Y5ScSe3S3 (space group Cm) | hybrid DFT (HSE06) | average DOS within approximately ±0.4 eV of the Fermi level: 0.182 states/eV per atom | mixing enthalpy with respect to R3m Sc2SeS and R3m Y2SeS: 18.41 meV atom⁻¹
W2Mo2CrC5 (space group Pm), Amm2 order with 0% unlike pairs | DFT (r2SCAN) | average DOS within approximately ±0.4 eV of the Fermi level: 0.215 states/eV per atom | total energy minus that of the Amm2 configuration in which 25% of pairs are unlike: 0.684 meV atom⁻¹
Ta2AlC MAX phase (space group P63/mmc), Si substituting for C, 1 in 8 | hybrid DFT (HSE06) | average DOS within approximately ±0.4 eV of the Fermi level: 0.275 states/eV per atom
Fe7Co2Al3 (space group C2/m) | hybrid DFT (HSE06) | average DOS within approximately ±0.4 eV of the Fermi level: 0.312 states/eV per atom | spin polarization ratio near the Fermi energy: -24.32 % | largest on-site spin moment: 2.969 Bohr magnetons
Sc5Si3 (space group P63/mcm), Ge_{Sc} center (8-fold site), 1 in 20 | MS-B86bl | average DOS within approximately ±0.4 eV of the Fermi level: 0.603 states/eV per atom
Mo6SnSe8 Chevrel phase, Mo_{i}⁰ center, 30-atom cell | hybrid DFT (HSE06) (remark: doubtful: the average over energy may be far from the value at the Fermi level itself, and can even change the other way) | average DOS within approximately ±0.4 eV of the Fermi level: 0.142 states/eV per atom
Hf2Se3 (space group R-3), S_{Se} center, 16.7% S | hybrid DFT (HSE06) | average DOS within approximately ±0.4 eV of the Fermi level: 0.300 states/eV per atom
PtPd2Ge4 (space group R-3m), Ni_{Pt} center, 1 in 4 | BEEF-vdW | average DOS within approximately ±0.4 eV of the Fermi level: 0.384 states/eV per atom